Simulation summary

Q: What does r2SCAN give for Y2Pd [Pnma]?
A: The ΔE_f is -0.62 eV/atom.

Task: estimate the r2SCAN result for a random alloy of Mn0.5Pd0.5NiAs [P-62m].
Answer: mixing enthalpy 7.8 meV per atom, solid-solution interaction parameter W 0.093 eV per shared site, volumetric mass density 8.67 g/cm^3 and relative volume of mixing ΔV_mix/V_Vegard -0.4 %

Task: estimate the r2SCAN result for PrPd2O4 [I41/a].
Answer: bulk modulus B 158 GPa

Task: estimate the PBEsol result for the (101) surface of MgZr5Zn4 [P4/mmm] (9.7 Å film).
Answer: near-Fermi-level density of states (DOS, window half-width ≈ 0.2 eV) 1.036 states/eV per atom

Task: estimate the r2SCAN result for NiPt6Ge [Fmmm].
Answer: volume 14.7 Å^3/atom

Task: estimate the PBEsol result for Ca2ZnNSb [P21/m] (+1% biaxial strain in the (100) plane, other dimensions held).
Answer: ΔE vs. the undeformed cell 1.589 meV per atom and half-trace of the in-plane stress tensor (compression negative) 1.261 GPa

Q: What does r²SCAN with HSE06 band edges give for zirconium replacing yttrium in Y3BiO7 [P-1] (site 2i at 0.46 0.99 0.25, in equilibrium with the phases into which the crystal would decompose)?
A: The formation energy for E_F in the middle of the band gap is -0.04 eV.

Q: What does r2SCAN give for YNiZnGa2 [I-4m2]?
A: The zinc electric field gradient (V_zz) is -0.29 ×10²¹ V/m², the Zn quadrupolar asymmetry parameter η_Q is 0.00, the magnitude of the Zn quadrupole coupling constant is 0.869 MHz, the max. NQR freq. (Zn) is 0.261 MHz, the gallium electric field gradient (V_zz) is -3.09 ×10²¹ V/m² and the Ga quadrupolar asymmetry parameter η_Q is 0.95.

Task: estimate the DD-RSH-CAM result for tungsten replacing niobium in lithium orthoniobate [I-43m].
Answer: photoluminescence linewidth at 300 K for recombination of a valence-band hole with the defect in charge state 0 0.83 eV

Q: What does r2SCAN give for Fr2AgGa3F12 [R-3m]?
A: The energy above the convex hull is 0.0 meV per atom, the volumetric mass density is 5.63 g/cm^3 and the SOC-corrected formation energy is -2.800 eV/atom.

Q: What does r²SCAN+rVV10 give for FrPd2Cl8 [P2/m]?
A: The DOS at the Fermi level (SOC included) is 0.11 per eV per atom.

Task: estimate the SevenNet-l3i5 (machine-learned potential) result for cadmium tin arsenide [Fdd2].
Answer: volume 29.5 Å^3/atom

Q: What does r2SCAN give for Sr5Ni2Zn5 [C2/m]?
A: The ω_p is 3.26 eV, the Fermi velocity v_F (rms) is 3.95 ×10⁵ m/s, the ρ_0λ product is 21.0 ×10⁻¹⁶ Ω m², the ω_p,min is 2.96 eV, the max. plasma freq. is 3.49 eV and the ρ × λ (best axis) is 18.2 ×10⁻¹⁶ Ω m².

Q: What does r2SCAN give for Ba4B11O20F [Cmc21]?
A: The computed E_g (direct) is 5.59 eV.

Task: estimate the r²SCAN + SOC result for electrons as charge carriers in Na3AuO2 [P42/mnm].
Answer: thermoelectric power at 300 K and a carrier density of 1e+18 cm⁻³ -534 μV K⁻¹, thermoelectric power at 300 K and a carrier density of 1e+19 cm⁻³ -338 μV K⁻¹, thermoelectric power at 300 K and a carrier density of 1e+20 cm⁻³ -159 μV K⁻¹ and thermoelectric power at 300 K and a carrier density of 1e+21 cm⁻³ -69 μV K⁻¹

Q: What does r²SCAN with HSE06 band edges give for aluminum replacing silicon in burpalite (Na2CaZrSi2O7F2) (site 4e at 0.35 0.62 0.83) (remark: further charges may be stable)?
A: The number of unpaired electrons in the 0 charge state is 1 and the number of unpaired electrons in the -1 charge state is 0.00.